DFT results

[r2SCAN+rVV10] rhombohedral RbNdTe2 (R-3m): conventional cell volume (hexagonal axes) = 466.2 Å³, number of atoms in the cell = 12, volume per atom = 38.85 Å³
[DFT (PBE)] rhombohedral YO (R-3m): conventional cell volume (hexagonal axes) = 235.4 Å³, number of atoms in the cell = 12
[r2SCAN+U+rVV10] monoclinic TlFe2I8 (C2/m): conventional cell volume (22 atoms) = 892.3 Å³
[r2SCANh] Y2NS (R-3m): conventional cell volume (hexagonal axes) = 211.8 Å³, number of atoms in the cell = 12
[DFT (PBEsol)] TiIrCoCu (F-43m): conventional cell volume (16 atoms) = 203.2 Å³
[DFT (r2SCAN)] trigonal Pb6STe5 (P-3m1): conventional cell volume = 400.3 Å³, number of formula units Z = 1
[MACE-MPA-0 (machine-learned potential)] orthorhombic Sr2HfTe4 (Pbam): conventional cell volume (Z = 2) = 496.7 Å³
[PET-OMat-S (machine-learned potential)] trigonal Rb4PtPdC4 (P-3m1): conventional cell volume (Z = 1) = 272.4 Å³